- MnNi2CuN in P4/mmm: DFT (r2SCAN) mean Bader charge (Mn) 1.00 e, mean Bader charge (Ni) 0.28 e, mean Bader charge (Cu) -0.18 e, mean Bader charge (N) -1.38 e